DFT results

Crystal; Space group; Case; Theory; Standard deviation of the nitrogen adsorption energy over the BEEF-vdW ensemble [eV]; Standard deviation of the oxygen adsorption energy over the BEEF-vdW ensemble [eV]; BEEF-vdW ensemble standard deviation of E_ads(N) − E_ads(O) [eV]
TiW (010); Cmmm, #65; slab: large; the study of adsorption in BEEF-vdW (on RPBE's structures); 0.35; 0.21; 0.30